Simulation summary

CoNi (space group Pmma) was studied in MACE-MPA-0 (machine-learned potential), where its volume of the conventional unit cell (4 atoms) equals 43.67 Å³. Within r²SCAN, La9Pt7 (space group R-3) is found to have a cell volume (hexagonal axes, 48 atoms) of 1308 Å³. Within PET-OMAD-S (machine-learned potential), PbSi2Ge (space group No. 8) is found to have a volume of the unit cell (Z = 4) of 400.0 Å³. AgCu6Ga (space group No. 38) was studied in GGA-PBEsol, where its unit cell volume (16 atoms) equals 198.5 Å³. Co3PtSi4 (space group No. 146) was studied in GGA-PBEsol, where its unit cell volume (hexagonal axes, Z = 3) equals 275.1 Å³ and its volume per atom equals 11.46 Å³. W2Cr3Mo (space group No. 38) was studied in HSEsol, where its volume of the unit cell equals 159.3 Å³ and its number of atoms in the cell equals 12. B2 PtAl (space group Pm-3m) was studied in TPSS, where its unit cell volume equals 29.14 Å³ and its number of formula units Z equals 1. HfZrSe4 (space group No. 7) was studied in GGA-PBEsol, where its conventional cell volume equals 269.9 Å³, its number of formula units Z equals 2 and its volume per atom equals 22.49 Å³. YPbO2Cl (space group No. 107) was studied in HSE, where its unit cell volume (10 atoms) equals 199.4 Å³ and its volume per atom equals 19.94 Å³. Within EAM (force field), Fe2CoPt (space group No. 139) is found to have a conventional cell volume of 95.16 Å³ and a number of formula units Z of 2. Within r²SCAN+U, Li4Ni3Mn3O12 (space group No. 2) is found to have a conventional cell volume of 205.9 Å³ and a number of atoms in the cell of 22. ScTaFe2 (space group No. 225) was studied in r²SCAN, where its volume of the conventional unit cell equals 230.9 Å³ and its number of atoms in the cell equals 16. Within PET-OMat-S (machine-learned potential), Pd10SeS7 (space group No. 1) is found to have a volume of the conventional unit cell of 311.5 Å³ and a number of atoms in the cell of 18. Within PET-OMat-S (machine-learned potential), IrAl (space group P3m1) is found to have a cell volume (Z = 3) of 87.91 Å³. Within r²SCAN, RhZn3 (space group No. 221) is found to have a volume of the unit cell (4 atoms) of 53.72 Å³. Ga5Sb4As (space group No. 160) was studied in PET-OMat-S (machine-learned potential), where its conventional cell volume (hexagonal axes) equals 863.2 Å³ and its number of formula units Z equals 3. half-Heusler NiMnSb (space group F-43m) was studied in r²SCAN, where its unit cell volume equals 204.3 Å³ and its number of formula units Z equals 4. Ta2WRu9 (space group No. 123) was studied in SevenNet-0 (machine-learned potential), where its conventional cell volume equals 178.4 Å³ and its number of atoms in the cell equals 12. Within rigid-ion Morse (force field), magnesium orthostannate (Mg2SnO4) (space group No. 55) is found to have a cell volume of 156.3 Å³, a number of atoms in the cell of 14 and a volume per atom of 11.17 Å³. Within MACE-MPA-0 (machine-learned potential), TiSi2O6 (space group No. 5) is found to have a cell volume of 274.0 Å³ and a number of formula units Z of 2. Within GGA-PBEsol, ScRu3Sn2 (space group No. 164) is found to have a cell volume V of 192.0 Å³, a number of atoms in the cell of 12 and a volume per atom of 16.00 Å³. Ca2MgCu4 (space group No. 140) was studied in GGA-PBEsol, where its volume of the conventional unit cell equals 558.9 Å³ and its number of atoms in the cell equals 28. Within GGA-PBEsol, MgHg4STe4 (space group No. 8) is found to have a unit-cell volume (20 atoms) of 649.3 Å³. Within SevenNet-l3i5 (machine-learned potential), MnGa4 (space group No. 229) (remark: not the ground state) is found to have a conventional cell volume of 176.0 Å³ and a number of atoms in the cell of 10.